| Crystal | Space group | Theory | Re(ε) at 633 nm | Imaginary part of the relative permittivity at 633 nm |
|---|---|---|---|---|
| MnRh₂Pt | P4/mmm, No. 123 | r2SCAN | -16 | 27 |
| Zr4AuC2As | P-6m2 | r2SCAN | 4.3 | 6.2 |
| SrLaRh₂N₂ | P4̄m2, No. 115 | r2SCAN | 2.4 | 8.3 |
| Sc₅Re₂C₇ | Cmmm, No. 65 | r2SCAN | 9.0 | 15 |
| Pd₈AuAs₂ | C2/m, No. 12 | r2SCAN | -4.5 | 18 |
| ZrRu₄Sn₃ | I4/mmm, No. 139 | r2SCAN | 13 | 17 |
| LaMg4In15 | P4/mmm | r2SCAN | -36 | 18 |
| Ba₂PdAl₄Si₃ | P4̄m2, No. 115 | r2SCAN | 1.8 | 16 |
| La₃Ni₂IrZn₃ | P6̄2m, No. 189 | r2SCAN | -6.1 | 17 |
| TiCu₂Zn | F4̄3m, No. 216 | r2SCAN | 1.8 | 14 |
| Sr₄CuAgN₂ | Amm2, No. 38 | r2SCAN | 1.8 | 13 |
| Ni3As | I-4 | r2SCAN | -3.3 | 20 |
| BaPtIn₂ | Cmcm, No. 63 | r2SCAN | -2.8 | 16 |
| BaAgAs₂ | Cmcm, No. 63 | r2SCAN+rVV10 | 2.6 | 5.0 |
| Ni5SnGe | P4/mmm | r2SCAN | -7.7 | 18 |
| SrCuZn2Al | Imm2 | r2SCAN | -15 | 14 |